Co3CuSb12 in R-3; r²SCAN; Sb 5p PDOS per atom integrated over occupied states: 3.3; band center ε_5p − EF of occupied Sb states: -3.49 eV
BaZnGa in P-6m2; r²SCAN; cell volume per atom: 28.6 Å³ per atom